DFT results

## HfNbB4 [Immm, no. 71]
r²SCAN results
ΔE_hull: 0.0 meV/atom
atomization energy per atom: 7.18 eV/atom
total DOS at the Fermi energy: 0.23 per eV per atom
γ_band: 3.30 mJ/(mol K²)
ρ_calc: 9.13 g/cm3
formation energy E_f calculated with spin–orbit coupling (SOC): -0.915 eV/atom

## NbMnFeGe [F-43m, no. 216]
r²SCAN results
ΔE_hull: 267 meV/atom
atomization energy per atom: 4.61 eV/atom
total DOS at the Fermi energy: 0.38 per eV per atom
γ_band: 3.56 mJ/(mol K²)
ρ_calc: 8.40 g/cm3

## beta-bismuth oxide (Bi2O3)
r²SCAN results
phonon entropy at 50 K: 23.0 J/(mol K)
phonon entropy at 100 K: 56.5 J/(mol K)
phonon entropy at 200 K: 110.0 J/(mol K)
phonon entropy at 298 K: 149.5 J/(mol K)
phonon entropy at 600 K: 229.5 J/(mol K)
phonon entropy at 1000 K: 291.0 J/(mol K)
observed: Bi2O3 (monoclinic, P21/c): standard entropy 151.5 J/(mol K) (298 K)

## ThFe4P12 [Im-3]
r²SCAN results
phonon entropy at 50 K: 12 J/(mol K)
phonon entropy at 100 K: 56 J/(mol K)
phonon entropy at 200 K: 192 J/(mol K)
phonon entropy at 298 K: 318 J/(mol K)
phonon entropy at 600 K: 585 J/(mol K)
phonon entropy at 1000 K: 794 J/(mol K)

## LaRu2AlC [Cmcm]
r²SCAN results
ΔE_hull: 39 meV/atom
atomization energy per atom: 5.98 eV/atom
total DOS at the Fermi energy: 0.80 per eV per atom
γ_band: 9.35 mJ/(mol K²)
ρ_calc: 7.52 g/cm3

## Y4In [C2/m, no. 12]
r²SCAN results
ΔE_hull: 71 meV/atom
atomization energy per atom: 4.00 eV/atom
total DOS at the Fermi energy: 0.79 per eV per atom
γ_band: 9.30 mJ/(mol K²)
ρ_calc: 5.21 g/cm3

## LaCoSi [I41md, no. 109]
PBEsol+DMFT results
Sommerfeld parameter γ: 6.591 mJ/(mol K²)

## Zr2Ge [I4/mmm, no. 139]
r²SCAN results
ΔE_hull: 57 meV/atom
atomization energy per atom: 5.84 eV/atom
total DOS at the Fermi energy: 0.52 per eV per atom
γ_band: 3.66 mJ/(mol K²)
ρ_calc: 7.06 g/cm3

## Mn3CoB2 [Fmm2, no. 42]
PBEsol+DMFT results
Sommerfeld parameter γ: 69.12 mJ/(mol K²)

## KClF6 [R-3, no. 148]
r²SCAN results
phonon entropy at 50 K: 32.8 J/(mol K)
phonon entropy at 100 K: 85.6 J/(mol K)
phonon entropy at 200 K: 173.6 J/(mol K)
phonon entropy at 298 K: 237.6 J/(mol K)
phonon entropy at 600 K: 365.6 J/(mol K)
phonon entropy at 1000 K: 464.8 J/(mol K)

## RbNa(NH2)2 [Pnma, no. 62]
r2SCAN+rVV10 results
phonon entropy at 50 K: 19.2 J/(mol K)
phonon entropy at 100 K: 53.6 J/(mol K)
phonon entropy at 200 K: 113.6 J/(mol K)
phonon entropy at 298 K: 160.0 J/(mol K)
phonon entropy at 600 K: 256.0 J/(mol K)
phonon entropy at 1000 K: 335.2 J/(mol K)

## beta-technetium trichloride (TcCl3)
PBEsol+DMFT results
Sommerfeld parameter γ: 32.516 mJ/(mol K²)

## LaRhAs [P63/mmc, no. 194]
PBEsol+DMFT results
Sommerfeld parameter γ: 7.035 mJ/(mol K²)

## Sr2IrIn2 [C2/m, no. 12]
r²SCAN results
ΔE_hull: 42 meV/atom
atomization energy per atom: 3.59 eV/atom
total DOS at the Fermi energy: 0.56 per eV per atom
γ_band: 6.55 mJ/(mol K²)
ρ_calc: 6.85 g/cm3
formation energy E_f calculated with spin–orbit coupling (SOC): -0.477 eV/atom

## amorphous Al-La-Ti-O (cation ratio Al:La:Ti = 61:25:14)
r2SCAN+rVV10 results
remark: a learned potential made the glass
S_vib(300 K): 2.08 k_B per atom
ZPE: 78.7 meV/atom

## Ba3LaMn2O8 [Amm2, no. 38]
r2SCAN+U results
ΔE_hull: 9 meV/atom
total DOS at the Fermi energy: 0.04 per eV per atom
γ_band: 1.4 mJ/(mol K²)
ρ_calc: 6.43 g/cm3